- hexagonal SrAu4Zn [No. 187]: r2SCAN meta-GGA cell volume 125.2 Å³, number of atoms in the cell 6
- monoclinic Na3BrI2 [No. 8]: DFT (PBEsol) cell volume (Z = 2) 485.3 Å³, volume per atom 40.45 Å³
- Mg2AuAg [Fm-3m]: r2SCAN meta-GGA cell volume (16 atoms) 282.3 Å³
- In4NAs2Bi [I-4]: HSE06 hybrid DFT cell volume (Z = 2) 423.6 Å³
- monoclinic Mn2Fe4AlS8 [No. 5]: r2SCAN meta-GGA cell volume (Z = 2) 611.7 Å³, volume per atom 20.39 Å³
- RbNaMo2O4 [P63/mmc]: r2SCAN+U cell volume 212.0 Å³, number of formula units Z 2
- Ca3GeS5 [Pnma]: r2SCAN meta-GGA cell volume (36 atoms) 832.3 Å³, volume per atom 23.12 Å³
- orthorhombic Li13Si4 [No. 55]: r2SCAN meta-GGA cell volume (34 atoms) 530.4 Å³
- cubic Co2MnSn [No. 225]: HSE06 hybrid DFT (remark: doubtful) cell volume 239.6 Å³, number of atoms in the cell 16
- Al9Si2O16(BO3) [Cm]: r2SCAN meta-GGA cell volume 654.1 Å³, number of atoms in the cell 62, volume per atom 10.55 Å³
- rhombohedral RbLuO2 [No. 166]: r2SCAN meta-GGA cell volume (hexagonal axes, Z = 3) 194.9 Å³, volume per atom 16.24 Å³
- hexagonal MgLaRu [No. 189]: DFT (PBEsol) cell volume 191.4 Å³, number of atoms in the cell 9
- Ga2AlAsTe2S [Cm]: r2SCAN meta-GGA cell volume 379.4 Å³, number of atoms in the cell 14
- monoclinic Sc6As2S [No. 12]: SevenNet-l3i5 (machine-learned potential) cell volume 369.6 Å³, number of formula units Z 2
- spinel MgSc2Te4: r2SCAN+rVV10 cell volume (Z = 8) 1752 Å³
- monoclinic LaAlSe2 [No. 4]: HSE06 hybrid DFT cell volume 198.5 Å³, number of formula units Z 2